At the r2SCAN+rVV10 level, the α-Al (100)/cubic Nb3Sn (100) interface, fit 2 shows a work of separation of 3.53 J/m^2, a shortest film–substrate distance of 2.62 Å and a Φ(Al) − Φ(Nb3Sn) of 0.591 eV.
According to r2SCAN+rVV10, C2/m MgV2O6(001) on Fm-3m ThO2(110) has a work of separation of 0.978 J/m^2, a shortest film–substrate distance of 1.80 Å and an interface dipole Δ of 2.17 eV.
According to r2SCAN+rVV10, the tetragonal InGaAs2 (100) [zincblende (110)]/cubic Cs2PtCl6 (110) interface has a work of separation of 0.24 J/m^2, a shortest film–substrate distance of 2.69 Å and an interface dipole Δ of -0.50 eV.
At the r2SCAN+rVV10 level, the TiSi2 (111) (Fddd)/TiO2 (100) (P42/mnm) interface (remark: this method failed a lab check: work of separation) shows a work of separation of 0.99 J/m^2.
At the r2SCAN+rVV10 level, the cubic AgCl (110)/C-type Gd2O3 (110) interface shows a work of separation of 1.29 J/m^2, a shortest film–substrate distance of 2.15 Å and an interface dipole Δ of 2.71 eV.
According to r2SCAN+rVV10, the orthorhombic ScGe (010)/tetragonal BaSrTi2O6 (110) [perovskite (100)] interface (remark: this method failed a lab check: work of separation) has a work of separation of 2.67 J/m^2.
At the r2SCAN+rVV10 level, the cubic V3Sn (100)/cubic CoSi2 (110) interface shows a work of separation of 3.71 J/m^2, a shortest film–substrate distance of 2.20 Å and a Φ(V3Sn) − Φ(CoSi2) of -1.34 eV.
According to r2SCAN+rVV10, Pnnm PtGe2(101) on F-43m YNiSb(100) (remark: this method failed a lab check: work of separation) has a work of separation of 2.38 J/m^2.